Simulation summary

formula & symmetry & system & functional & result \\
\hline
trigonal CaI2(0001)/hexagonal BaAgP(11-20) heterojunction, fit 2 & - & - & r2SCAN+rVV10 with HSE06 band edges & valence-band offset (CaI2 minus BaAgP) -3.55 eV; conduction-band offset (CaI2 minus BaAgP) -0.00999 eV \\
Hf5S8 & R-3m, no. 166 & - & r²SCAN & energy width ΔE of the hyperbolic window 0.00 eV; ⟨ε_2^inter⟩ (800–2500 nm) 9.8 \\
SrLaAg3 & Cmcm & - & r²SCAN & C11 48.6 GPa; C12 28.4 GPa; C13 35.7 GPa; C22 78.1 GPa; C23 49.9 GPa; C33 73.5 GPa \\
La2MgIr2 & C2/c, no. 15 & - & r²SCAN & unscreened free-carrier plasma energy ħω_p 2.28 eV; minimum unscreened ħω_p over polarizations 1.90 eV; lowest plasmon energy ħω_pl 11.43 eV; total solar absorptance of an opaque surface 47 %; luminous transmittance T_lum for a 10 nm thin film 25 %; energy width ΔE of the hyperbolic window 0.00 eV \\
(0 0 1) YRh4Ge2 surface & P4_2/mnm, no. 136 & 3.8 Å thick film & HSE & calculated band gap 0.00 eV \\
Ca5Se4Te & Immm, no. 71 & - & r²SCAN & hole eff. mass (directional harmonic avg.) 0.448 m0 \\
MgMn6Nb4O18 & P3 & - & r2SCAN+U shifted to the HSE06 gap & calculated absorption onset relative to the band gap 0.37 eV; direct optical absorption onset E_onset at 10 μm⁻¹ 2.71 eV; direct absorption coefficient at 589 nm 0.19 per μm; photovoltaic efficiency limit of a 0.5 μm film from direct optical transitions 21.6 % \\
Mg3Ir4Si & I4/mmm & - & r²SCAN & unscreened free-carrier plasma energy ħω_p 6.93 eV; minimum unscreened ħω_p over polarizations 6.80 eV; lowest plasmon energy ħω_pl 19.81 eV; total solar absorptance of an opaque surface 38 %; luminous transmittance T_lum for a 10 nm thin film 30 %; energy width ΔE of the hyperbolic window 0.00 eV \\